Computed values

We ran r²SCAN on Ta$_{4}$C$_{3}$N (Pm-3m) and found that its unit cell volume is 87.84 Å³, its number of atoms in the cell is 8 and its volume per atom is 10.98 Å³. When B1 LaBi is calculated with GGA-PBE, the unit cell volume (8 atoms) is 294.8 Å³. We ran GGA-PBEsol on InGaAlSb3 (P3m1) and found that its volume of the unit cell (6 atoms) is 184.9 Å³. We ran r²SCAN on Pd$_{3}$ZnIn$_{2}$ (P4/mmm) and found that its unit-cell volume is 97.65 Å³ and its number of atoms in the cell is 6. We ran GGA-PBE on Hf$_{2}$TaB$_{6}$ (P6/mmm) and found that its cell volume V is 87.21 Å³ and its number of atoms in the cell is 9. We ran MACE-MPA-0 (machine-learned potential) on O6ReSr2Ti (Fm-3m) and found that its cell volume V (40 atoms) is 504.6 Å³ and its volume per atom is 12.61 Å³. We ran r²SCAN on KTi8Al2Bi2N3 (P4/mmm) and found that its unit-cell volume (Z = 1) is 287.2 Å³. When LaNiO$_{2}$ (P4/mmm) is calculated with revPBE+D3, the unit-cell volume (4 atoms) is 51.76 Å³. When Sr2CrRuO6 (R-3) is calculated with r²SCAN, the conventional cell volume (hexagonal axes) is 351.3 Å³, the number of formula units Z is 3 and the volume per atom is 11.71 Å³. We ran r2SCAN+rVV10 on C12H2Cl2N8O14 (P21/c) and found that its unit cell volume is 906.7 Å³ and its number of atoms in the cell is 76. We ran optB88-vdW on MgLi$_{2}$SiSe$_{4}$ (I-42m) and found that its volume of the conventional unit cell is 382.0 Å³ and its number of formula units Z is 2. We ran r²SCAN on Na3CeZr2S6 (C2/m) and found that its conventional cell volume is 516.7 Å³ and its number of atoms in the cell is 24. When Al$_{4}$P$_{2}$AsSb (P-4m2) is calculated with GGA-PBEsol, the cell volume V is 184.1 Å³ and the number of atoms in the cell is 8. We ran PET-OMAD-S (machine-learned potential) on InGa$_{3}$Sb$_{4}$ (P-43m) and found that its unit cell volume is 240.0 Å³ and its number of atoms in the cell is 8. We ran r²SCAN on NaLaTiO4 (P4/nmm) and found that its unit cell volume (Z = 2) is 184.9 Å³. When KCr(C$_{2}$O$_{4}$)$_{2}$·2H$_{2}$O (C2/m) is calculated with r2SCAN+U+rVV10, the volume of the conventional unit cell is 450.8 Å³, the number of formula units Z is 2 and the volume per atom is 11.27 Å³. We ran r²SCAN on Zn2AsBr (R3m) and found that its unit cell volume (hexagonal axes) is 307.5 Å³ and its number of formula units Z is 3. We ran r2SCAN+rVV10 on Ba$_{3}$Al$_{3}$Ge$_{2}$Si (P-62m) and found that its volume of the unit cell (Z = 1) is 251.4 Å³ and its volume per atom is 27.93 Å³. We ran DFT-LDA on TiSiC2 (P-4m2) and found that its volume of the conventional unit cell (Z = 1) is 45.60 Å³. We ran GGA-PBEsol on CsW2O6 (Fd-3m) and found that its volume of the unit cell (72 atoms) is 1108 Å³. We ran GGA-PBE on NbSnSe$_{2}$Te$_{2}$ (P2/m) and found that its unit cell volume (Z = 1) is 175.3 Å³. We ran r2SCAN+D3(BJ) on Hf$_{3}$Pd$_{2}$Zn (P4mm) and found that its volume of the conventional unit cell (6 atoms) is 106.0 Å³. When Ti2SO3 (Amm2) is calculated with GGA-PBEsol, the unit cell volume (12 atoms) is 145.2 Å³ and the volume per atom is 12.10 Å³. We ran GGA-PBEsol on ZnSb$_{2}$O$_{6}$ (P4$_{2}$/mnm) and found that its unit-cell volume is 205.4 Å³, its number of formula units Z is 2 and its volume per atom is 11.41 Å³.